* C3H6N2O in I4_1/a: r²SCAN+rVV10 electrons per atom (filled shells, N 2p) 3.9, band centre from the valence band top (filled shells, N 2p) -4.99 eV
* palladium cobalt antimonide Pd2CoSb in I4/mmm, double counting: fixed, bands: r2scan, kelvin: 600: r²SCAN+DMFT at 600 K with a fixed double counting, paramagnetic paramagnet's gap by DMFT 0.0 eV